Calculated properties

* CuMnO12V4 (C2): r2SCAN+U bulk modulus 64 GPa
* Bi4CdIn4S (R3m): GGA-PBEsol bulk modulus 37 GPa
* PdSn6Y2 (Cmmm): r²SCAN bulk modulus 68 GPa
* C8H24Cu5N34 (P-1): r2SCAN+rVV10 bulk modulus 17 GPa
* CuFe47Ge16 (I4/mmm): r²SCAN bulk modulus 165 GPa
* MgZr4 (C2/m): PET-OMat-S (machine-learned potential) bulk modulus 67 GPa
* Ag3Ti4 (I4/mmm): PET-OMat-S (machine-learned potential) bulk modulus 98 GPa
* CdPb6Te7 (I4/mmm): PET-OMAD-S (machine-learned potential) bulk modulus 42 GPa
* Ga2LiNb (P4/mmm): GGA-PBEsol bulk modulus 112 GPa
* BCFe2Sc (Cmcm): r²SCAN bulk modulus 185 GPa
* GaPdY (Pnma): r2SCAN+rVV10 bulk modulus 107 GPa
* Ge4La2NiZn (Amm2): r²SCAN bulk modulus 88 GPa